Simulation summary

compound & symmetry & case & functional & result \\
\hline
ThSi2-type YSi2 & I41/amd & +1% biaxial strain in the (110) plane, other dimensions held & SevenNet-l3i5 (machine-learned potential) & E$_{strained}$ − E$_{unstrained}$ 2.279 meV/atom; mean in-plane stress σ$_∥$ (positive = tensile) 1.839 GPa \\
antiperovskite Ba$_3$SnO & Pm$\bar{3}$m, #221 & (001)-plane biaxial strain: +1.5% & WC & E$_{strained}$ − E$_{unstrained}$ 3.748 meV/atom; mean in-plane stress σ$_∥$ (positive = tensile) 1.242 GPa \\
alpha-NaCoO$_2$ & - & under uniaxial strain of +1% in the [1$\bar{1}$00] direction & DFT-PBEsol & E$_{strained}$ − E$_{unstrained}$ 0.750 meV/atom; uniaxial stress (+ tensile, − compressive) 2.798 GPa \\
tetragonal Cs$_2$CaI$_4$ & I4/mmm, #139 & (001)-plane biaxial strain: +1.6% & DFT (r2SCAN) & E$_{strained}$ − E$_{unstrained}$ 2.194 meV/atom; mean in-plane stress σ$_∥$ (positive = tensile) 0.407 GPa \\
orthorhombic Mg$_2$Ge & Pnma, #62 & (001)-plane biaxial strain: -1.6% & CHGNet 0.3.0 (machine-learned potential) & E$_{strained}$ − E$_{unstrained}$ 2.145 meV/atom; mean in-plane stress σ$_∥$ (positive = tensile) -1.050 GPa \\
hexagonal WSi$_2$ & P6$_2$22, #180 & under uniaxial strain of +0.8% in the [11$\bar{2}$0] direction & SCAN & E$_{strained}$ − E$_{unstrained}$ 1.007 meV/atom; uniaxial stress (+ tensile, − compressive) 3.166 GPa \\
monoclinic ZrMoWO$_8$ & Cm, #8 & under uniaxial strain of -1.5% in the [010] direction & DFT-PBEsol & E$_{strained}$ − E$_{unstrained}$ 0.972 meV/atom; uniaxial stress (+ tensile, − compressive) -1.298 GPa \\
Mo3Sb & Pm-3n & +2% biaxial strain in the (001) plane & PET-MAD-S 1.6 (machine-learned potential) & E$_{strained}$ − E$_{unstrained}$ 17.64 meV/atom; mean in-plane stress σ$_∥$ (positive = tensile) 8.433 GPa \\